{"compound": "Ce4AuN4Br3", "space_group": "P4mm", "method": "r2SCAN", "volume of the conventional unit cell [Å³]": 243.6, "number of atoms in the cell": 12}
{"compound": "YSc2GaN4", "space_group": "I4/mmm, tetragonal", "method": "PBE", "volume of the conventional unit cell [Å³]": 193.2, "number of formula units Z": 2, "volume per atom [Å³]": 12.08}
{"compound": "Hf3C2Sb", "space_group": "P63/mmc", "method": "PBEsol", "unit cell volume (12 atoms) [Å³]": 183.6, "volume per atom [Å³]": 15.30}
{"compound": "W2MoS3O6", "space_group": "Cmmm, orthorhombic", "method": "PET-OMAD-S (machine-learned potential)", "volume of the conventional unit cell (Z = 2) [Å³]": 436.1}
{"compound": "TiMnIrNi", "space_group": "P4_2/mmc, tetragonal", "method": "PET-OMat-S (machine-learned potential)", "volume of the conventional unit cell (8 atoms) [Å³]": 106.9}
{"compound": "FeSbO4", "space_group": "Cmmm", "method": "HSE06", "cell volume V [Å³]": 132.7, "number of atoms in the cell": 12, "volume per atom [Å³]": 11.06}
{"compound": "fangite (Tl3AsS4)", "method": "HSE06", "cell volume V (Z = 4) [Å³]": 955.8, "volume per atom [Å³]": 29.87}
{"compound": "Sr2Pd3AgBi4", "space_group": "P-4m2, tetragonal", "method": "mBEEF", "volume of the conventional unit cell (Z = 1) [Å³]": 257.8, "volume per atom [Å³]": 25.78}
{"compound": "CoFe3O6", "space_group": "C2, monoclinic", "method": "r2SCAN+U", "volume of the conventional unit cell [Å³]": 401.6, "number of atoms in the cell": 40}
{"compound": "Li3AgPu2S6", "space_group": "C2/m, monoclinic", "method": "r2SCAN", "conventional cell volume (24 atoms) [Å³]": 481.7}
{"compound": "Sc4In2O9", "space_group": "P-3c1, trigonal", "method": "PBE0", "conventional cell volume (30 atoms) [Å³]": 359.7}
{"compound": "Sm(BH4)3", "space_group": "Fm-3c, cubic", "method": "r2SCAN", "unit cell volume [Å³]": 1418, "number of formula units Z": 8, "volume per atom [Å³]": 11.08}
{"compound": "Al3P2As", "space_group": "Imm2, orthorhombic", "method": "PET-MAD-S 1.6+D3(BJ) (machine-learned potential)", "volume of the unit cell [Å³]": 251.8, "number of formula units Z": 2, "volume per atom [Å³]": 20.98}
{"compound": "La3AuIn2", "space_group": "P4/mmm, tetragonal", "method": "r2SCAN+D3(BJ)-ATM", "unit-cell volume (Z = 1) [Å³]": 174.7}
{"compound": "SrBi2SnO6", "space_group": "R32, rhombohedral", "method": "MACE-MPA-0 (machine-learned potential)", "volume of the unit cell (hexagonal axes, Z = 3) [Å³]": 525.2}
{"compound": "LiCo2O4", "space_group": "C2/c, monoclinic", "method": "r2SCAN+U", "unit cell volume (28 atoms) [Å³]": 253.1, "volume per atom [Å³]": 9.040}